Computed values

| crystal | symmetry | method | remark | result |
|---|---|---|---|---|
| orthorhombic AlInPAs | Pmn2_1 | PBEsol | - | unit cell volume 192.5 Å³; number of formula units Z 2 |
| orthorhombic ZrTeO5 | Amm2 | MACE-MPA-0 (machine-learned potential) | - | unit cell volume (Z = 2) 210.8 Å³; volume per atom 15.06 Å³ |
| monoclinic InHgRbCl4 | P2_1/m | r²SCAN+rVV10 | - | volume of the conventional unit cell (Z = 2) 441.8 Å³; volume per atom 31.56 Å³ |
| SrScAg2 | P4/mmm | PBEsol | - | unit-cell volume 93.32 Å³; number of atoms in the cell 4 |
| tetragonal ZrFe2BaO6 | P4/mmm | PBEsol | doubtful | conventional cell volume 106.6 Å³; number of atoms in the cell 10 |
| tetragonal Au3Fe | I4/mmm | r²SCAN | - | cell volume V (Z = 2) 131.9 Å³ |
| monoclinic Sn4Co2Pd | C2/m | r²SCAN | - | unit cell volume (Z = 2) 259.4 Å³ |
| monoclinic PtSbPS4 | P2_1/m | r²SCAN+rVV10 | - | cell volume 297.8 Å³; number of formula units Z 2 |
| rhombohedral Hg3BO3F | R3m | r²SCAN+rVV10 | - | volume of the unit cell (hexagonal axes, Z = 3) 325.9 Å³ |
| tetragonal ZrHf3O8 | P4/mmm | MACE-MPA-0 (machine-learned potential) | - | unit cell volume 132.2 Å³; number of formula units Z 1 |
| monoclinic ordered Ta0.25Nb0.75As0.5P0.5 | Cm | PBE | - | cell volume (16 atoms) 269.1 Å³; volume per atom 16.82 Å³ |
| BaTmPuO6 | P-31c | r²SCAN | - | cell volume 312.1 Å³; number of formula units Z 2 |
| normal spinel ZnLi2Cl4 | - | PBE | - | unit-cell volume 1132 Å³; number of formula units Z 8 |
| tetragonal Al4Ba | I4/mmm | PBEsol | - | conventional cell volume 229.2 Å³; number of formula units Z 2 |
| orthorhombic Fe2P | Pnma | PBEsol | - | cell volume (Z = 4) 125.4 Å³; volume per atom 10.45 Å³ |
| hexagonal HfB2 | - | PBEsol | - | cell volume V (Z = 1) 29.27 Å³ |